Task: estimate the r2SCAN+rVV10 shifted to the HSE06 gap result for monoclinic Ga$_{2}$ZrF$_{6}$ in C2/m.
Answer: energy at which direct absorption first reaches 1 per micrometre 3.09 eV, calculated energy difference ΔE (absorption onset minus band gap) 0.36 eV, energy at which direct absorption first reaches 10 per micrometre 3.47 eV, direct contribution to the absorption coefficient at 589 nm 0.00 per μm and ideal solar cell efficiency η (thickness L = 0.5 μm, direct absorption) 3.0 %

Task: estimate the r2SCAN shifted to the HSE06 gap result for K3ScSi2O7 in P63/mmc.
Answer: energy at which direct absorption first reaches 1 per micrometre 6.39 eV, calculated energy difference ΔE (absorption onset minus band gap) 1.14 eV, energy at which direct absorption first reaches 10 per micrometre 6.63 eV, direct contribution to the absorption coefficient at 589 nm 0.00 per μm and ideal solar cell efficiency η (thickness L = 0.5 μm, direct absorption) 0.0 %

Q: What does r2SCAN shifted to the HSE06 gap give for orthorhombic Na$_{3}$H$_{2}$I in Immm?
A: The energy at which direct absorption first reaches 1 per micrometre is 5.05 eV, the calculated energy difference ΔE (absorption onset minus band gap) is 0.43 eV, the energy at which direct absorption first reaches 10 per micrometre is 5.41 eV, the direct contribution to the absorption coefficient at 589 nm is 0.00 per μm and the ideal solar cell efficiency η (thickness L = 0.5 μm, direct absorption) is 0.0 %.

Q: What does r2SCAN+rVV10 shifted to the HSE06 gap give for Cs2Ga2TeS3 in Cm?
A: The energy at which direct absorption first reaches 1 per micrometre is 3.65 eV, the calculated energy difference ΔE (absorption onset minus band gap) is 0.27 eV, the energy at which direct absorption first reaches 10 per micrometre is 3.86 eV, the direct contribution to the absorption coefficient at 589 nm is 0.00 per μm and the ideal solar cell efficiency η (thickness L = 0.5 μm, direct absorption) is 0.6 %.

Q: What does r2SCAN shifted to the HSE06 gap give for CuMgSi4O10 in P4/ncc?
A: The energy at which direct absorption first reaches 1 per micrometre is 5.05 eV, the calculated energy difference ΔE (absorption onset minus band gap) is 0.57 eV, the energy at which direct absorption first reaches 10 per micrometre is 5.99 eV, the direct contribution to the absorption coefficient at 589 nm is 0.00 per μm and the ideal solar cell efficiency η (thickness L = 0.5 μm, direct absorption) is 0.0 %.

Q: What does r2SCAN+U shifted to the HSE06 gap give for rhombohedral SrFeTi(PO$_{4}$)$_{3}$ in R3c?
A: The energy at which direct absorption first reaches 1 per micrometre is 4.20 eV, the calculated energy difference ΔE (absorption onset minus band gap) is 0.15 eV, the energy at which direct absorption first reaches 10 per micrometre is 4.35 eV, the direct contribution to the absorption coefficient at 589 nm is 0.00 per μm and the ideal solar cell efficiency η (thickness L = 0.5 μm, direct absorption) is 0.0 %.

Q: What does r2SCAN+U+rVV10 shifted to the HSE06 gap give for monoclinic KSrCoBr$_{5}$ in C2/c?
A: The energy at which direct absorption first reaches 1 per micrometre is 4.38 eV, the calculated energy difference ΔE (absorption onset minus band gap) is 0.07 eV, the energy at which direct absorption first reaches 10 per micrometre is 4.59 eV, the direct contribution to the absorption coefficient at 589 nm is 0.00 per μm and the ideal solar cell efficiency η (thickness L = 0.5 μm, direct absorption) is 0.0 %.

Q: What does r2SCAN shifted to the HSE06 gap give for monoclinic Bi$_{4}$Ti$_{3}$O$_{12}$ in Cc?
A: The energy at which direct absorption first reaches 1 per micrometre is 4.13 eV, the calculated energy difference ΔE (absorption onset minus band gap) is 0.35 eV, the energy at which direct absorption first reaches 10 per micrometre is 4.52 eV, the direct contribution to the absorption coefficient at 589 nm is 0.00 per μm and the ideal solar cell efficiency η (thickness L = 0.5 μm, direct absorption) is 0.0 %.

Task: estimate the r2SCAN shifted to the HSE06 gap result for Li2BeF4 in R-3.
Answer: energy at which direct absorption first reaches 1 per micrometre 10.27 eV, calculated energy difference ΔE (absorption onset minus band gap) 0.22 eV, energy at which direct absorption first reaches 10 per micrometre 10.78 eV, direct contribution to the absorption coefficient at 589 nm 0.00 per μm and ideal solar cell efficiency η (thickness L = 0.5 μm, direct absorption) 0.0 %

Q: What does r2SCAN shifted to the HSE06 gap give for triclinic K$_{2}$AsHF$_{6}$ in P1?
A: The energy at which direct absorption first reaches 1 per micrometre is 6.55 eV, the calculated energy difference ΔE (absorption onset minus band gap) is 0.06 eV, the energy at which direct absorption first reaches 10 per micrometre is 6.55 eV, the direct contribution to the absorption coefficient at 589 nm is 0.00 per μm and the ideal solar cell efficiency η (thickness L = 0.5 μm, direct absorption) is 0.0 %.

Q: What does r2SCAN shifted to the HSE06 gap give for CuZn2SeO6 in C2/c?
A: The energy at which direct absorption first reaches 1 per micrometre is 3.21 eV, the calculated energy difference ΔE (absorption onset minus band gap) is 0.47 eV, the energy at which direct absorption first reaches 10 per micrometre is 3.78 eV, the direct contribution to the absorption coefficient at 589 nm is 0.00 per μm and the ideal solar cell efficiency η (thickness L = 0.5 μm, direct absorption) is 2.3 %.

Q: What does r2SCAN+rVV10 shifted to the HSE06 gap give for orthorhombic BaCdSiSe$_{4}$ in Ama2?
A: The energy at which direct absorption first reaches 1 per micrometre is 3.53 eV, the calculated energy difference ΔE (absorption onset minus band gap) is 0.49 eV, the energy at which direct absorption first reaches 10 per micrometre is 3.87 eV, the direct contribution to the absorption coefficient at 589 nm is 0.00 per μm and the ideal solar cell efficiency η (thickness L = 0.5 μm, direct absorption) is 1.3 %.

Q: What does r2SCAN+rVV10 shifted to the HSE06 gap give for C16H19BrN2O in P-1?
A: The energy at which direct absorption first reaches 1 per micrometre is 4.28 eV, the calculated energy difference ΔE (absorption onset minus band gap) is 0.06 eV, the energy at which direct absorption first reaches 10 per micrometre is 4.29 eV, the direct contribution to the absorption coefficient at 589 nm is 0.00 per μm and the ideal solar cell efficiency η (thickness L = 0.5 μm, direct absorption) is 0.0 %.

Q: What does r2SCAN shifted to the HSE06 gap give for monoclinic BiGaHfO$_{5}$ in C2/c?
A: The energy at which direct absorption first reaches 1 per micrometre is 3.72 eV, the calculated energy difference ΔE (absorption onset minus band gap) is 0.63 eV, the energy at which direct absorption first reaches 10 per micrometre is 4.12 eV, the direct contribution to the absorption coefficient at 589 nm is 0.00 per μm and the ideal solar cell efficiency η (thickness L = 0.5 μm, direct absorption) is 1.0 %.

Task: estimate the r2SCAN shifted to the HSE06 gap result for monoclinic Sr$_{2}$MgWO$_{6}$ in C2/m.
Answer: energy at which direct absorption first reaches 1 per micrometre 4.73 eV, calculated energy difference ΔE (absorption onset minus band gap) 0.25 eV, energy at which direct absorption first reaches 10 per micrometre 5.07 eV, direct contribution to the absorption coefficient at 589 nm 0.00 per μm and ideal solar cell efficiency η (thickness L = 0.5 μm, direct absorption) 0.0 %

Task: estimate the r2SCAN shifted to the HSE06 gap result for rhombohedral La$_{2}$ZnTiO$_{6}$ in R$\bar{3}$.
Answer: energy at which direct absorption first reaches 1 per micrometre 4.86 eV, calculated energy difference ΔE (absorption onset minus band gap) 0.01 eV, energy at which direct absorption first reaches 10 per micrometre 4.97 eV, direct contribution to the absorption coefficient at 589 nm 0.00 per μm and ideal solar cell efficiency η (thickness L = 0.5 μm, direct absorption) 0.0 %